Computed values

[r2SCAN meta-GGA] AlCo4Fe2Zn (P4/nmm) (remark: another spin order may be lower): magnetic moment per formula unit = 10.40 μB